Calculated properties

LDA gives Sc5Sn3 (P63/mcm, no. 193) a total spin moment per formula unit of 0.00 μB.
r2SCAN gives Fe5Co4 (I4/mmm) a total spin moment of 21.92 μB/formula unit.
B3LYP gives MnO2 (Fd-3m) a total magnetic moment per formula unit of 0.00 μB.
rVV10+SOC predicts that Ti3SnO (Pm-3m, no. 221) has a net magnetic moment of 1.94 μB per formula unit.
r²SCAN+rVV10 gives Cs2NiTe2 (Pnnm, no. 58) a total spin moment of 0.00 μB/formula unit.
HSE06+D3(BJ) predicts that vanadium(IV) sulfide (R-3m, no. 166) has a magnetic moment per formula unit of 1.00 μB.
r²SCAN+U gives SrCoOsO6 (P312) a magnetic moment per formula unit of 0.00 μB.
r2SCAN predicts that Mn2O3(OH) (Pmc21, no. 26) has a net magnetic moment of 0.00 μB/formula unit.
r²SCAN+rVV10 gives tantalum tetratelluride (P4/ncc, no. 130) a magnetic moment per formula unit of 0.00 μB.
r2SCAN predicts that ThNiAl (P-62m, no. 189) has a net magnetic moment of 0.00 μB per formula unit.
r²SCAN+D4 predicts that Ho3N2 (P-3m1, no. 164) (remark: 4f moments left out) has a magnetic moment of 0.00 μB/formula unit.
r²SCANh gives CuIn3Sb2Te2 (Fmm2, no. 42) a total magnetic moment of 0.00 μB per formula unit.
r²SCAN+rVV10 gives AgTeBr (P41, no. 76) a total magnetic moment of 0.00 μB per formula unit.
r2SCAN gives A15 trichromium silicide a magnetic moment of 0.00 μB per formula unit.
r2SCAN gives Y2CoGa (P21/m, no. 11) a net moment of 0.00 μB/formula unit.
PBEsol predicts that VZn2Ge (P4/mmm, no. 123) (remark: another spin order may be lower) has a total magnetic moment per formula unit of 0.67 μB.